Calculated properties

GeSi3O8 in Immm / r2SCAN / unit-cell volume: 196.3 Å³ / number of formula units Z: 2
SrMgIn2 in P4/mmm / r2SCAN / unit-cell volume: 109.4 Å³ / number of formula units Z: 1
Sr2FeRuO6 in Fm-3m / r2SCAN / unit-cell volume (Z = 4): 485.5 Å³
Ba3SrCa2Mo2O12 in P-4m2 / PBE / unit-cell volume: 298.8 Å³ / number of formula units Z: 1
Zr2S3 in R-3 / r2SCAN / unit-cell volume (hexagonal axes, 30 atoms): 632.9 Å³
Sr2H3 in P6_3/mmc / r2SCAN / unit-cell volume: 340.8 Å³ / number of atoms in the cell: 20
HfVTa4Si4 in P4/m / mBEEF / unit-cell volume (10 atoms): 151.9 Å³
Ba6ZrO8 in Fm-3m / HSE06 / unit-cell volume (60 atoms): 1241 Å³ / volume per atom: 20.69 Å³